DFT results

| Crystal | Symmetry | Functional | Result |
|---|---|---|---|
| Pd21Ge8 | I41/a | DFT (r2SCAN) | rms displacement at 298 K (Pd, c) 0.097 Å; rms displacement at 298 K (Pd, perpendicular to c) 0.098 Å; rms displacement at 298 K (Ge, c) 0.086 Å; rms displacement at 298 K (Ge, perpendicular to c) 0.097 Å |
| InBF4 | Pnma | DFT (r2SCAN) | rms displacement at 298 K (In, a) 0.205 Å; rms displacement at 298 K (In, b) 0.235 Å; rms displacement at 298 K (In, c) 0.228 Å; rms displacement at 298 K (B, a) 0.208 Å; rms displacement at 298 K (B, b) 0.202 Å; rms displacement at 298 K (B, c) 0.203 Å |
| Au2BaF8 | I422 | DFT (r2SCAN) | rms displacement at 298 K (Ba, c) 0.120 Å; rms displacement at 298 K (Ba, perpendicular to c) 0.138 Å; rms displacement at 298 K (Au, c) 0.149 Å; rms displacement at 298 K (Au, perpendicular to c) 0.126 Å; rms displacement at 298 K (F, c) 0.197 Å; rms displacement at 298 K (F, perpendicular to c) 0.180 Å |
| MgBaS2 | Pmmn | r2SCAN+rVV10 | rms displacement at 298 K (Ba, a) 0.099 Å; rms displacement at 298 K (Ba, b) 0.112 Å; rms displacement at 298 K (Ba, c) 0.098 Å; rms displacement at 298 K (Mg, a) 0.105 Å; rms displacement at 298 K (Mg, b) 0.090 Å; rms displacement at 298 K (Mg, c) 0.094 Å |